Q: What does r2SCAN give for GdThAu2 in #31?
A: The ρλ product along the least favorable axis is 39.8 ×10⁻¹⁶ Ω m².

Q: What does r2SCAN give for Zr6Cu16Al7 in #225?
A: The heat of formation is -0.39 eV per atom.

Q: What does HSE06 give for ordered Rb1.5Li0.5AgBi in #6?
A: The calculated smallest valence-to-conduction band gap at the same k-point is 1.376 eV.

Q: What does HSE06 give for a substitutional N impurity at the O site (N_O) (next to 2 Pt and 1 Ti) in TiPtO4 in #109 (1 in every 24 substituted) (remark: doubtful: it includes the strain energy of another functional's geometry)?
A: The substitutional energy is 3.13 eV.

Q: What does r2SCAN give for Rh3In2Sb in #63?
A: The magnitude of the Sb quadrupole coupling constant is 105 MHz and the position of the highest-frequency peak in the antimony NQR spectrum is 30.9 MHz.

Task: estimate the r2SCAN + SOC result for Bi4SeS5 in C2/m (remark: The undoped crystal's own electrons and holes change the coefficient by 10 μV/K or more up to 10¹⁸ per cm³ at 300 K, up to 10²⁰ at 600 K and up to 10²⁰ at 900 K, and the second set's often at heavier doping and lower temperature too. Those values, of which some even have their sign reversed, hang on the gap, and on giving electrons and holes the same relaxation time. r2SCAN usually makes a gap too narrow. HSE06 gives these bands a gap of 0.44 eV).
Answer: undoped electrical conductivity over relaxation time along the best-conducting direction at 300 K 0.090 ×10¹⁸ per Ω m s, undoped electrical conductivity over relaxation time along the best-conducting direction at 600 K 2.5 ×10¹⁸ per Ω m s, undoped electrical conductivity over relaxation time along the best-conducting direction at 900 K 8.9 ×10¹⁸ per Ω m s, undoped σ/τ along the second-best conducting axis at 300 K 0.039 ×10¹⁸ per Ω m s, undoped σ/τ along the second-best conducting axis at 600 K 1.3 ×10¹⁸ per Ω m s and undoped σ/τ along the second-best conducting axis at 900 K 5.4 ×10¹⁸ per Ω m s

Task: estimate the r2SCAN+rVV10 result for the (2 1 1) surface plane of PtRuP8F24 in #38 (remark: perhaps lowered by a distortion).
Answer: specific surface energy 0.10 J/m2

Q: What does r2SCAN+rVV10 with HSE06 band edges give for a Sr-on-Mg antisite defect (Sr_Mg) in SrMg2Sb2 in #164 (in the growth limit that most favours this defect)?
A: The defect formation energy with EF halfway between the VBM and CBM is 0.95 eV.

Task: estimate the r2SCAN+U+rVV10 result for BiCrCl6 in #5.
Answer: Weiss temperature θW -5.0 K

Task: estimate the r2SCAN result for Mg2RhCu3 in #166.
Answer: C11 191 GPa, C12 79.7 GPa, C13 83.7 GPa, C33 202 GPa, C44 39.7 GPa and C14 8.3 GPa

Q: What does r2SCAN+rVV10 give for HgPtSe in F-43m?
A: The volumetric mass density is 12.45 g/cc, the energy relative to competing phases is 429 meV/atom, the cohesion energy is 3.08 eV per atom and the DOS at the Fermi level is 0.56 per eV per atom.

Task: estimate the r2SCANh result for a neutral Te monovacancy (V_Te) in ordered Mg0.75Hg0.25Te in #215.
Answer: vacancy-induced change in total magnetic moment 0.00 μ_B